DFT results

compound & space group & functional & result \\
\hline
FeNb$_2$O$_7$ (iron niobium oxide) & P$\bar{1}$ & r2SCAN+U+rVV10 & conventional cell volume (80 atoms) 936.0 Å³ \\
B$_2$NAs & R3m & PBEsol & volume of the unit cell (hexagonal axes, 12 atoms) 116.5 Å³ \\
Cd4Mg2STe5 & P3m1 & r2SCAN & cell volume 394.6 Å³; number of formula units Z 1 \\
Sn$_4$Pb$_2$SiC & I$\bar{4}$ & r2SCAN & unit cell volume 455.6 Å³; number of atoms in the cell 16 \\
HgZn$_4$S$_3$Se$_2$ & Imm2 & r2SCAN+SOC & unit-cell volume 438.5 Å³; number of atoms in the cell 20 \\
hcp Ho & - & r2SCAN & unit-cell volume (2 atoms) 63.28 Å³ \\
intermetallic Au$_2$In & P6$_3$/mmc & PBEsol & volume of the unit cell 111.0 Å³; number of formula units Z 2 \\
rhombohedral KNbO3 & R3m & r2SCAN & volume of the conventional unit cell (hexagonal axes, 15 atoms) 195.2 Å³; volume per atom 13.01 Å³ \\
GaSb (gallium antimonide) & P$\bar{6}$m2 & PBE & cell volume 48.39 Å³; number of atoms in the cell 2; volume per atom 24.20 Å³ \\
Ga$_7$NP$_6$ & R3m & MACE-MPA-0 (machine-learned potential) & volume of the conventional unit cell (hexagonal axes, 42 atoms) 821.4 Å³; volume per atom 19.56 Å³ \\
intermetallic HfZrCu$_4$ & F$\bar{4}$3m & vdW-DF & unit cell volume 378.2 Å³; number of formula units Z 4 \\
SrZrO$_3$ (strontium zirconium oxide) & R$\bar{3}$ & rigid-ion Morse (force field) & unit cell volume (hexagonal axes, Z = 6) 463.3 Å³ \\
PbSrTi$_2$O$_6$ (lead strontium titanium oxide) & Fm$\bar{3}$m & PBEsol & cell volume V 477.0 Å³; number of atoms in the cell 40 \\
α-quartz GeO$_2$ & - & PBEsol & cell volume V (Z = 3) 122.6 Å³; volume per atom 13.62 Å³ \\
Mg$_2$Cd$_3$S$_5$ (magnesium cadmium sulfide) & Imm2 & SevenNet-l3i5+D3(BJ) (machine-learned potential) & unit cell volume 479.2 Å³; number of formula units Z 2 \\
ScAl$_3$AsS$_3$ & Immm & LDA & volume of the unit cell 274.6 Å³; number of formula units Z 2; volume per atom 17.16 Å³ \\